First-principles data

Task: estimate the DFT (r2SCAN) result for FeSi-type PdAl.
Answer: rms displacement along one axis at 298 K (Pd) 0.070 Å and rms displacement along one axis at 298 K (Al) 0.077 Å

Task: estimate the DFT (r2SCAN) result for rhombohedral Y3Ag2Al7 [R-3m, No. 166].
Answer: rms displacement along one axis at 298 K (Y) 0.078 Å, rms displacement along one axis at 298 K (Ag) 0.091 Å and rms displacement along one axis at 298 K (Al) 0.082 Å

Q: What does r2SCAN+rVV10 give for orthorhombic ordered BaSe0.8S0.2 [Immm, No. 71]?
A: The rms displacement along one axis at 298 K (Ba) is 0.104 Å, the rms displacement along one axis at 298 K (Se) is 0.107 Å and the rms displacement along one axis at 298 K (S) is 0.111 Å.

Q: What does DFT (r2SCAN) give for orthorhombic CuAlTeSe [I212121, No. 24]?
A: The rms displacement along one axis at 298 K (Cu) is 0.133 Å, the rms displacement along one axis at 298 K (Al) is 0.101 Å, the rms displacement along one axis at 298 K (Te) is 0.098 Å and the rms displacement along one axis at 298 K (Se) is 0.099 Å.

Q: What does r2SCAN+U give for trigonal SrZnMnF6 [P312, No. 149]?
A: The rms displacement along one axis at 298 K (Sr) is 0.103 Å, the rms displacement along one axis at 298 K (Zn) is 0.103 Å, the rms displacement along one axis at 298 K (Mn) is 0.104 Å and the rms displacement along one axis at 298 K (F) is 0.136 Å.

Q: What does r2SCAN+U give for tetragonal spinel Mn3O4?
A: The rms displacement along one axis at 298 K (Mn) is 0.074 Å and the rms displacement along one axis at 298 K (O) is 0.080 Å.

Task: estimate the r2SCAN+U result for monoclinic VMoO2 [Pc, No. 7].
Answer: rms displacement along one axis at 298 K (V) 0.065 Å, rms displacement along one axis at 298 K (Mo) 0.073 Å and rms displacement along one axis at 298 K (O) 0.072 Å

Task: estimate the r2SCAN+U result for InGaVF6 [P312].
Answer: rms displacement along one axis at 298 K (In) 0.177 Å, rms displacement along one axis at 298 K (Ga) 0.121 Å, rms displacement along one axis at 298 K (V) 0.122 Å and rms displacement along one axis at 298 K (F) 0.151 Å

Q: What does r2SCAN+U give for NiCrF6 [R-3]?
A: The rms displacement along one axis at 298 K (Ni) is 0.080 Å, the rms displacement along one axis at 298 K (Cr) is 0.073 Å and the rms displacement along one axis at 298 K (F) is 0.105 Å.

Q: What does r2SCAN+U give for monoclinic TlCrP2O7 [P21/c, No. 14]?
A: The rms displacement along one axis at 298 K (Tl) is 0.132 Å, the rms displacement along one axis at 298 K (Cr) is 0.064 Å, the rms displacement along one axis at 298 K (P) is 0.068 Å and the rms displacement along one axis at 298 K (O) is 0.098 Å.

Task: estimate the r2SCAN+rVV10 result for hexagonal Ba2Mg2As2O [P63/mmc, No. 194].
Answer: rms displacement along one axis at 298 K (Ba) 0.096 Å, rms displacement along one axis at 298 K (Mg) 0.096 Å, rms displacement along one axis at 298 K (As) 0.093 Å and rms displacement along one axis at 298 K (O) 0.093 Å

Q: What does r2SCAN+U give for rhombohedral La2NiMnO6 [R-3, No. 148]?
A: The rms displacement along one axis at 298 K (La) is 0.072 Å, the rms displacement along one axis at 298 K (Ni) is 0.060 Å, the rms displacement along one axis at 298 K (Mn) is 0.054 Å and the rms displacement along one axis at 298 K (O) is 0.090 Å.

Task: estimate the r2SCAN+U result for orthorhombic MnGaAlO4 [Cmcm, No. 63].
Answer: rms displacement along one axis at 298 K (Mn) 0.077 Å, rms displacement along one axis at 298 K (Ga) 0.074 Å, rms displacement along one axis at 298 K (Al) 0.071 Å and rms displacement along one axis at 298 K (O) 0.080 Å

Q: What does r2SCAN+U give for Cs2MnP2O7 [Pnma]?
A: The rms displacement along one axis at 298 K (Cs) is 0.146 Å, the rms displacement along one axis at 298 K (Mn) is 0.110 Å, the rms displacement along one axis at 298 K (P) is 0.113 Å and the rms displacement along one axis at 298 K (O) is 0.154 Å.